- Cd2Hg2SeTe3 (Pmm2): SevenNet-0 (machine-learned potential) cell volume V (8 atoms) 281.1 Å³
- Cs2NaLaBr6 (I4/m): HSEsol cell volume V (20 atoms) 750.4 Å³
- triclinic PbFe2(P2O7)2 (P-1): r2SCAN+U cell volume V 259.8 Å³, number of atoms in the cell 21, volume per atom 12.37 Å³
- chalcopyrite AgAlSe2: WC cell volume V (Z = 4) 386.2 Å³, volume per atom 24.14 Å³
- trigonal Ta4W2Ti3 (P-3m1): LDA cell volume V 146.4 Å³, number of atoms in the cell 9
- SrSbSe3 (P212121): r2SCAN+rVV10 cell volume V (Z = 16) 2197 Å³, volume per atom 27.46 Å³
- tetragonal Fe4Al (I4/m): r²SCAN cell volume V (Z = 2) 121.7 Å³
- trigonal TeAsI (P3m1): vdW-DF3-opt1 cell volume V (Z = 1) 93.75 Å³, volume per atom 31.25 Å³
- hexagonal TiCuSi (P63/mmc): r²SCAN cell volume V (Z = 2) 81.31 Å³
- monoclinic CdIn2Te2Se2 (C2): r²SCAN cell volume V (Z = 2) 461.9 Å³, volume per atom 32.99 Å³
- MgHf3Ni8 (R3m): r²SCAN cell volume V (hexagonal axes) 476.3 Å³, number of atoms in the cell 36
- RuCoSi4 (R-3m): PET-OMat-S (machine-learned potential) cell volume V (hexagonal axes) 506.2 Å³, number of atoms in the cell 36
- MgSc2SiO6 (P21/c): r²SCAN cell volume V (Z = 2) 188.4 Å³, volume per atom 9.420 Å³
- fluorite-type VH2: LDA cell volume V (Z = 4) 70.80 Å³
- orthorhombic V2O5 (Pbam): PBEsol (remark: doubtful: it relaxed to a cell whose proportions differ from the given one's by over 8%) cell volume V (Z = 2) 194.8 Å³, volume per atom 13.92 Å³
- ScCu2 (I4/mmm): r²SCAN cell volume V 88.98 Å³, number of atoms in the cell 6
- rhombohedral ordered Mg0.5Zn0.5Sn0.5Ge0.5O3 (R3): PBEsol cell volume V (hexagonal axes, 30 atoms) 317.0 Å³
- orthorhombic Th2CeO6 (Immm): PBEsol cell volume V (18 atoms) 250.5 Å³
- tetragonal LaAgGa2Al (I-4m2): LDA cell volume V 193.2 Å³, number of atoms in the cell 10, volume per atom 19.32 Å³
- CaF2-type CoSi2: SCAN+rVV10 cell volume V 148.5 Å³, number of atoms in the cell 12, volume per atom 12.38 Å³
- rhombohedral AuCu2Sn4 (R-3m): r²SCAN cell volume V (hexagonal axes) 446.1 Å³, number of atoms in the cell 21
- tetragonal YAlCu2O2Se2 (P4mm): r²SCAN cell volume V 122.2 Å³, number of formula units Z 1
- trigonal AgCdMnCl6 (P-31c): r2SCAN+U cell volume V (Z = 2) 419.4 Å³, volume per atom 23.30 Å³
- tetragonal Fe6GaSi (P4/mmm): r²SCAN cell volume V 93.92 Å³, number of atoms in the cell 8